Formula, Symmetry, Method, Frequency of the strongest Raman-active phonon [cm^-1], % of total integrated Raman intensity in the dominant peak, Scattering efficiency of the strongest Raman line [×10⁻⁹ per cm per sr], Total Raman scattering efficiency [×10⁻⁹ per cm per sr], Average electronic dielectric constant
AlZn2AgTe4, "I-42m, #121", r²SCAN+rVV10 and r²SCAN, 131, 47, 740, 1600, 7.81